Calculations on InCl (space group Fm$\bar{3}$m, No. 225) with Meep, on r2SCAN with the gap of HSE06 yield a wire-grid polarizer extinction ratio at 193 nm of 14.4 dB and a transmittance of the wire-grid polariser at a wavelength of 193 nm of 26 %.
Calculations on Al$_{2}$CrTi$_{2}$O$_{8}$ (space group Pc, No. 7) with Meep, on r2SCAN+U with the gap of HSE06 yield a wire-grid polarizer extinction ratio at 193 nm of 27.6 dB and a transmittance of the wire-grid polariser at a wavelength of 193 nm of 31 %.
Calculations on Ag$_{2}$TaNbO$_{6}$ (space group R3, No. 146) with Meep, on r2SCAN+rVV10 with the gap of HSE06 yield a wire-grid polarizer extinction ratio at 193 nm of 38.0 dB and a transmittance of the wire-grid polariser at a wavelength of 193 nm of 25 %.